Q: What does optB88-vdW give for a neutral La self-interstitial in La2Ag4ZnAl3 (space group C222) (30-atom cell, from the pure elements) (remark: doubtful: it includes the strain energy of another functional's geometry)?
A: The formation energy is 3.77 eV.